compound  space group  method  result
B3 In2 P2 Sb3  Imm2, #44  PBEsol  unit cell volume 417.7 Å³; number of atoms in the cell 20; volume per atom 20.89 Å³
C2 Cu1 N3  Pnma, #62  PBEsol  unit cell volume (Z = 4) 322.9 Å³
B1 Bi2 Ga1 In2 Sb2  Pmm2, #25  HSE06  volume of the conventional unit cell 241.5 Å³; number of formula units Z 1
Cl7 Fr3 Hg2  I4/mmm, #139  r2SCAN+rVV10  volume of the conventional unit cell 784.3 Å³; number of formula units Z 2
Hf2 Mo1 N6 Zr3  P-62m, #189  PBEsol  cell volume V (Z = 1) 135.4 Å³
Na4Cu3FeO8  P-1  r2SCAN+U  cell volume (Z = 2) 349.1 Å³
Au2 V1  Cmcm, #63  PBEsol  conventional cell volume (12 atoms) 190.1 Å³
As4 Cd1 Si2 Zn1  I-4, #82  r2SCAN  conventional cell volume 362.7 Å³; number of formula units Z 2
Ag1 La1 Pb1 Se1 Te2  Cmcm, #63  r2SCAN+SOC  unit-cell volume (Z = 4) 730.7 Å³
Ca2 Fe2 Ge2 N1  C2/m, #12  MACE-MPA-0 (machine-learned potential)  volume of the conventional unit cell 233.0 Å³; number of formula units Z 2
C8H7NO2  P21, #4  r2SCAN+D4  cell volume 342.6 Å³; number of formula units Z 2; volume per atom 9.515 Å³
Cu1 N3 Ti4 Zn1  P3m1, #156  r2SCAN  unit cell volume 102.2 Å³; number of atoms in the cell 9; volume per atom 11.36 Å³